When Na2B2O5H2 (C2) is calculated with DFT-r2SCAN, the volume of the conventional unit cell is 216.9 Å³ and the number of formula units Z is 2.